Simulation summary

- Be$_2$FeO$_{10}$Si$_2$Y$_2$ [P2$_1$/c, monoclinic]: r2SCAN+U Curie Weiss temperature -1.4 K
- Y6IrBi2 [P-62m]: r2SCAN meta-GGA Curie Weiss temperature 347 K